* ordered Cu<sub>2</sub>Sn<sub>0.5</sub>Ge<sub>0.5</sub>S<sub>3</sub> [Cm], (100) in-plane biaxial strain of +3%: PET-OMat-S (machine-learned potential) cell volume per atom 20.4 Å³ per atom
* CsSeH [P2<sub>1</sub>/m]: r²SCAN+rVV10 shifted to the HSE06 gap n<sub>∞</sub> 1.87, ε<sub>inf</sub> 3.51, refractive index at 589 nm 1.93, birefringence Δn at long wavelengths 0.105, Δn(589 nm) 0.112, Abbe number V<sub>d</sub> 23
* Cs<sub>3</sub>Lu<sub>2</sub>Cl<sub>9</sub> [R-3c]: r²SCAN+rVV10 magnitude of e²qQ/h at the Lu site 539 MHz, highest-frequency Lu NQR line 116 MHz
* Ra<sub>2</sub>YIrO<sub>6</sub> [Fm-3m]: DFT-r2SCAN electronic density of states at the Fermi level N(E<sub>F</sub>) 0.30 per eV per atom
* Ni<sub>2</sub>Ge [P6<sub>3</sub>/mmc], +2% (0001) biaxial strain, out-of-plane dimension fixed: DFT (LDA) min. optical phonon freq. at Γ (imag. as negative) 81.40 cm-1
* Sr3SbBr3 [Pm-3m]: WC min. optical phonon freq. at Γ (imag. as negative) 36.94 cm-1
* SrCu2BS4 [I-42m]: DFT-r2SCAN reflectance at a wavelength of 450 nm 17 %, reflectance at a wavelength of 550 nm 12 %, reflectance at a wavelength of 633 nm 13 %, reflectance at a wavelength of 650 nm 12 %
* double perovskite LiLa<sub>2</sub>OsO<sub>6</sub>: r²SCAN and HSE06 ε<sub>inf</sub> 4.75, vibrational part of the static dielectric constant 18.2, refractive index n 2.18, birefringence 0.041, reflectivity below the band gap 0.138, α<sub>e</sub> 16.5 Å³ per formula unit
* NiGeO<sub>3</sub> [R-3]: DFT-PBEsol min. optical phonon freq. at Γ (imag. as negative) 172.2 cm-1
* BaTi(PO<sub>4</sub>)<sub>2</sub> [C2/m]: DFT-r2SCAN ε<sub>inf</sub> 3.33, vibrational part of the static dielectric constant 9.94, refractive index n 1.82, birefringence 0.080, reflectivity below the band gap 0.085, α<sub>e</sub> 17.4 Å³ per formula unit
* C18H12F4 [P-1]: r²SCAN+rVV10 shifted to the HSE06 gap n<sub>∞</sub> 2.15, ε<sub>inf</sub> 4.63, birefringence Δn at long wavelengths 1.372, Δn(589 nm) 3.221, lowest photon energy with direct absorption coefficient α<sub>dir</sub> ≥ 1 μm⁻¹ 2.25 eV, calculated E<sub>onset</sub> − E<sub>g</sub> 0.09 eV
* Ba<sub>2</sub>Pt<sub>4</sub>AuSn<sub>3</sub> [P-4m2]: DFT-r2SCAN mean Bader basin volume V<sub>Bader</sub> of Ba 25.1 Å^3, mean Bader basin volume V<sub>Bader</sub> of Pt 26.0 Å^3, mean Bader basin volume V<sub>Bader</sub> of Au 23.1 Å^3, mean Bader basin volume V<sub>Bader</sub> of Sn 20.7 Å^3
* Sr2Pd2Si [C2/c]: DFT-r2SCAN electronic density of states at the Fermi level N(E<sub>F</sub>) 0.54 per eV per atom
* SnO(SO<sub>4</sub>) [Pnma]: DFT-HSE06 cell volume per atom 13.2 Å³ per atom
* Mg2Cd3S5 [R3m], -0.75% biaxial strain in the (0001) plane: DFT-r2SCAN min. optical phonon freq. at Γ (imag. as negative) 30.85 cm-1, mean electronic dielectric constant ε<sub>∞</sub> 4.705, mean long-wavelength refractive index 2.169, birefringence Δn (n<sub>e</sub> − n<sub>o</sub>) -0.003
* In3Ga2Bi2 [C2/m]: r²SCAN+rVV10 plasma energy ħω_p 5.43 eV, rms Fermi velocity ⟨v_F²⟩^(1/2) 8.61 ×10⁵ m/s, ρλ 15.3 ×10⁻¹⁶ Ω m², min. plasma freq. 4.85 eV, max. plasma freq. 6.10 eV, product of resistivity and electron mean free path along the most favourable axis 12.8 ×10⁻¹⁶ Ω m²